At the rev-vdW-DF2 level, TlSO3F (space group R-3m) shows a cell volume per atom of 19.6 Å3/atom.
At the MACE-MPA-0 (machine-learned potential) level, LaIBr (space group P-3m1) (P-3m1 order with 10% unlike pairs) (remark: doubtful: it includes the strain energy of another functional's geometry) shows an E − E(P-6m2 ordering) of -8.590 meV/atom.
According to spin-polarised G0W0 from r2SCAN, α-Fe2O3 (space group R-3c) (start: r²SCAN) has a r²SCAN-based G₀W₀ offset of the lowest unoccupied d level above the conduction band edge of 0.00 eV.
At the DFT-PBEsol level, Y2Th5O13 (space group P1) (compare: mixture) shows a GGA-PBEsol atomic volume of 14.66 Å3/atom and a PBEsol formation energy of -3.824 eV/atom.
At the vdW-DF3-opt2 level, NbTeSe (space group C2/m) shows a cell volume per atom of 23.8 Å3/atom.
According to DFT-r2SCAN, Y$_{3}$Ni$_{2}$CuGa$_{3}$ (space group P-62m) has a total magnetic moment per atom of 0.00 μB/atom.
According to DFT-HSE06, LiTl2YF6 (space group Fm-3m) has an ε$_{∞}$ of 2.79, a lowest optical phonon frequency at Γ of 39 cm^-1 and a highest zone-centre phonon wavenumber with the longitudinal-optical (LO) correction of 469 cm^-1.
At the DFT-r2SCAN level, santarosaite (copper metaborate) shows a volumetric mass density of 4.01 g cm⁻³, a decomposition energy (negative if stable) of -49 meV/atom and an E$_{coh}$ of 6.04 eV/atom. As measured, it has a density of 3.859 g/cm³ (tetragonal).